DFT results

[r²SCAN+rVV10] tetragonal MgF2 (110)/cubic CoSi2 (110) interface (remark: an idealized interface; this method failed its lab check): clamped-ion inverse interface capacitance = 2.5 m²/F, ΔEOT (frozen ions) = 0.9 Å